Calculated properties

PtPd6Si (R-3)
functional: r²SCAN
formation energy from the elements: -0.24 eV/atom

Zr4Co7Si6 (Im-3m)
functional: r²SCAN
formation energy from the elements: -0.71 eV/atom

CuNiCo3Fe2Te (R-3m)
functional: r²SCAN
formation energy from the elements: -0.11 eV/atom

Ti2LaBaO5 (P4/mmm)
functional: SevenNet-l3i5 (machine-learned potential)
formation energy from the elements: -2.97 eV/atom

GaPtY2 (P21/m)
functional: r²SCAN
formation energy from the elements: -1.03 eV/atom

Ag2SeF6 (P42/mnm)
functional: HSE06
formation energy from the elements: -1.40 eV/atom

Ba2LuNpO6 (Fm-3m)
functional: r2SCAN+U
formation energy from the elements: -3.47 eV/atom

C18H8CuF4N2O4 (P-1)
functional: r2SCAN+rVV10
formation energy from the elements: -0.39 eV/atom

TiPdSr2O6 (R-3)
functional: r²SCAN
formation energy from the elements: -2.54 eV/atom

ScAu3O6 (P-1)
functional: r²SCAN
formation energy from the elements: -1.09 eV/atom

YTlSeS (P63mc)
functional: r2SCAN+rVV10
formation energy from the elements: -1.67 eV/atom

Cu3AsSe2 (P-6m2)
functional: r²SCAN
formation energy from the elements: -0.10 eV/atom